compound & symmetry & theory & result \\
\hline
cubic Cu$_{3}$Fe$_{4}$O$_{12}$Zn & Im-3 & r2SCAN+U & shear modulus μ 74.9 GPa; Young modulus 200 GPa; Poisson coefficient 0.34; ρ 5.72 g/cm³; inverse volume compressibility 204 GPa; A^U 0.00 \\
hexagonal InY$_{3}$ & P6$_{3}$/mmc & DFT (r2SCAN) & shear modulus μ 30.1 GPa; Young modulus 75.3 GPa; Poisson coefficient 0.25; ρ 5.43 g/cm³; inverse volume compressibility 50.6 GPa; A^U 0.06 \\
triclinic Nb$_{6}$O$_{29}$Sr$_{14}$ & P1 & r2SCAN+rVV10 & shear modulus μ 33 GPa; Young modulus 86 GPa \\
orthorhombic CsCuS$_{3}$Zr & Cmcm & DFT (r2SCAN) & shear modulus μ 28.8 GPa; Young modulus 70.7 GPa; Poisson coefficient 0.23; ρ 4.40 g/cm³; inverse volume compressibility 40.9 GPa; A^U 1.1 \\